MgBe2S3 (No. 9) by GGA-PBEsol → cell volume V (Z = 4) 398.9 Å³, volume per atom 16.62 Å³
SiGe (Ama2) by GFN1-xTB (tight binding) → unit cell volume 369.6 Å³, number of formula units Z 8